Simulation summary

Q: What does HSE06 give for As3Ga2In (No. 36)?
A: The calculated direct band gap is 1.07 eV and the calculated band gap including spin-orbit coupling is 0.95 eV.

Q: What does optB86b-vdW give for MnPdNi6 (P-6m2)?
A: The density of states N(E) averaged over approximately E_F ± 0.4 eV is 1.316 states/eV per atom, the near-E_F spin polarization is -42.71 % and the maximum atom-resolved spin moment is 3.359 μ_B.

Task: estimate the r²SCAN result for CaAgGa (P-6m2).
Answer: electric field gradient (EFG) V_zz at calcium nuclei -0.41 ×10²¹ V/m², Ca-site field-gradient asymmetry parameter 0.00, abs(C_Q) for Ca 0.403 MHz, highest nuclear quadrupole resonance frequency of calcium 0.086 MHz, electric field gradient (EFG) V_zz at silver nuclei 14.3 ×10²¹ V/m² and Ag-site field-gradient asymmetry parameter 0.00

Task: estimate the r²SCAN result for the NiAs-type MnSb (10-10) surface (No. 194) (Sb-terminated, with 2 Mn beneath).
Answer: out-of-plane displacement of outer antimony atoms (positive away from the slab centre) -0.04 Å